Calculated properties

Calculations on tetragonal CuGaGeS4 (space group I-4) with hybrid DFT (HSE06) yield a volume of the unit cell of 285.3 Å³, a number of atoms in the cell of 14 and a volume per atom of 20.38 Å³.

With SevenNet-0 (machine-learned potential), we obtain for orthorhombic ScNiSi3 (space group Cmmm) a cell volume V (Z = 4) of 305.0 Å³.

With MS2, we obtain for cubic CoSn (space group Pm-3m) a unit cell volume of 30.31 Å³ and a number of atoms in the cell of 2.

With HSE06+D3, we obtain for ZrSnS3 (space group Pnma) a cell volume V (Z = 4) of 450.8 Å³.

Calculations on InTa3B8 (space group P6/mmm) with HISS+SOC yield a unit cell volume of 124.8 Å³, a number of atoms in the cell of 12 and a volume per atom of 10.40 Å³.

Calculations on VWO4 (space group Pmn21) with HISS (remark: doubtful: it relaxed to a cell whose proportions differ from the given one's by over 8%) yield a volume of the unit cell of 142.8 Å³ and a number of formula units Z of 2.

With r²SCAN-L, we obtain for trigonal PbSi5C4Ge2 (space group P3m1) a volume of the conventional unit cell (12 atoms) of 178.2 Å³.

Calculations on orthorhombic Y2Se2Te (space group Immm) with SevenNet-l3i5 (machine-learned potential) yield a conventional cell volume (Z = 2) of 326.3 Å³.

With DFT (r2SCAN), we obtain for monoclinic ordered CuGa0.5Al0.5O2 (space group C2/m) a unit cell volume of 166.7 Å³ and a number of atoms in the cell of 16.

Calculations on monoclinic ordered Mg0.4Cd0.4Hg0.2S0.2Se0.8 (space group Pm) with PET-MAD-S 1.6 (machine-learned potential) yield a unit cell volume of 544.6 Å³ and a number of atoms in the cell of 20.

With HSEsol, we obtain for CsAcSe2 (space group P63/mmc) a volume of the unit cell of 299.1 Å³ and a number of atoms in the cell of 8.

With SevenNet-0 (machine-learned potential), we obtain for cubic Mn2VSi (space group F-43m) a unit cell volume (Z = 4) of 183.6 Å³.

With DFT (r2SCAN), we obtain for Ta3Au2 (space group I4/mmm) a unit cell volume (Z = 2) of 175.5 Å³ and a volume per atom of 17.55 Å³.

Calculations on orthorhombic Ca2InN (space group Cmcm) with r²SCAN+rVV10 yield a unit cell volume of 346.6 Å³, a number of atoms in the cell of 16 and a volume per atom of 21.66 Å³.

With DFT (PBE), we obtain for ZnWO4 (space group P2/c) a unit-cell volume (12 atoms) of 137.2 Å³ and a volume per atom of 11.44 Å³.

With DFT (r2SCAN), we obtain for orthorhombic Y5Ga2O2 (space group Imma) a unit cell volume (36 atoms) of 794.9 Å³.